PdF4 (Fdd2), interstitial Pd, in equilibrium with the phases into which the crystal would decompose; r²SCAN with HSE06 band edges (remark: further charges may be stable); defect formation energy at the valence band maximum (q = +2) -0.41 eV; defect formation energy at the valence band maximum (q = +1) 0.65 eV; defect formation energy at the valence band maximum (q = 0) 2.59 eV
BaAgBi (P6̄m2); r²SCAN+rVV10; calculated energy band gap 0.00 eV
TlSnBrF₂ (P2₁/m); r²SCAN+rVV10; number of electrons in occupied 6s states per Tl atom 1.9; occupied Tl 6s band centre relative to the VBM -3.34 eV; number of electrons in occupied 6p states per Tl atom 0.6; occupied Tl 6p band centre relative to the VBM -2.94 eV; number of electrons in occupied 5s states per Sn atom 1.7; occupied Sn 5s band centre relative to the VBM -3.89 eV
Yb₂MgS₄ (Fd3̄m); DFT (r2SCAN); formation energy per atom -1.91 eV per atom
Sc₃S (Cmcm); DFT (r2SCAN); average frequency weighted by the Sc partial VDOS 191 1/cm; average frequency weighted by the S partial VDOS 225 1/cm
Cu₂MgTiS₄ (I4̄2m), Mg vacancy defect (Vac_Mg); r²SCAN with HSE06 band edges (remark: further charges may be stable); transition level (0/2-) above E_v 0.37 eV; transition level (0/2-) below E_c 1.58 eV
Rb₂Cd₂F₄BrCl (I4mm); SevenNet-0 (machine-learned potential); mean atomic volume 25.3 Å3/atom
Zn2SnGeN4 (I-4); PET-MAD-S 1.6 (machine-learned potential) (remark: without LO-TO splitting); maximum zone-center phonon frequency (no LO-TO splitting) 712 1/cm